Computed values

Crystal	Space group	System	Method	Result
monoclinic RuSnCa$_{2}$O$_{6}$	P2$_{1}$/c, #14	-	DFT-r2SCAN	E above hull 39 meV per atom; crystal binding energy relative to isolated atoms 5.33 eV/atom; mass density 5.51 g/cm3; formation energy per atom including spin-orbit coupling -2.247 eV/atom
half-Heusler NiTiGe	-	T = 600 K	DFT-r2SCAN	cubic force at classical thermal amplitudes (% of harmonic) 18; Γ$_{4ph}$ as a percentage of Γ$_{total}$ for heat-carrying phonons 9; percentage of κ$_{lat}$ carried by phonon coherences 1
YBO3	Cmcm	at 300 K	DFT-r2SCAN	phonon thermal conductivity 7.9 W m-1 K-1; lattice thermal conductivity κ$_{l}$ in the absence of isotopic disorder 7.9 W m-1 K-1; lattice thermal conductivity of a polycrystal with 100 nm grains 4.7 W m-1 K-1; lattice thermal diffusivity 3.3 mm²/s; isochoric volumetric heat capacity 2.39 MJ/(m³ K); heat-capacity-weighted anharmonic phonon linewidth as a percentage of frequency 1.6
Sc5Cu4Ga	P4/mmm	-	DFT-r2SCAN	DOS(E$_{F}$) 0.67 per eV per atom